First-principles data

[DFT-r2SCAN] cubic CrMn in #221: L* = 67, CIELAB red-green coordinate a* = 1, b* = -6, CIELAB chroma C* = 6
[r²SCAN+U] CaFe2(PO4)2 in C2/c: Vzz(Ca) = 1.96 ×10²¹ V/m², Ca quadrupolar asymmetry parameter ηQ = 0.80, Ca NQCC (absolute value) = 1.93 MHz, highest ν_NQR(Ca) = 0.386 MHz